First-principles data

With r2SCAN meta-GGA, we obtain for TlMnVSe3 (space group Cmcm) an average Tl Bader charge of 0.61 e, an average Mn Bader charge of 1.02 e, an average V Bader charge of 1.37 e and an average Se Bader charge of -1.00 e.
With r2SCAN meta-GGA, we obtain for YSiF7 (space group P21) an average Y Bader charge of 2.47 e, an average Si Bader charge of 3.43 e and an average F Bader charge of -0.84 e.
Calculations on Ca2NiIrN2 (space group P42/mnm) with r2SCAN meta-GGA yield an average Ca Bader charge of 1.46 e, an average Ni Bader charge of 0.18 e, an average Ir Bader charge of -0.27 e and an average N Bader charge of -1.41 e.
With r2SCAN+rVV10, we obtain for Cs2Zn3S4 (space group Ibam) an average Cs Bader charge of 0.81 e, an average Zn Bader charge of 0.92 e and an average S Bader charge of -1.10 e.
With r2SCAN meta-GGA, we obtain for RuRh2Zn (space group P4/mmm) an average Ru Bader charge of 0.21 e, an average Rh Bader charge of -0.29 e and an average Zn Bader charge of 0.37 e.
With r2SCAN+rVV10, we obtain for C12H16FNO4 (space group P-1) an average C Bader charge of 0.39 e, an average H Bader charge of 0.12 e, an average O Bader charge of -1.21 e, an average N Bader charge of -1.15 e and an average F Bader charge of -0.70 e.
Calculations on BaAl2GeSi (space group P3m1) with r2SCAN meta-GGA yield an average Ba Bader charge of 1.24 e, an average Al Bader charge of 1.73 e, an average Ge Bader charge of -2.30 e and an average Si Bader charge of -2.40 e.
Calculations on La4CoN (space group C2/m) with r2SCAN+rVV10 yield an average La Bader charge of 0.84 e, an average Co Bader charge of -1.58 e and an average N Bader charge of -1.78 e.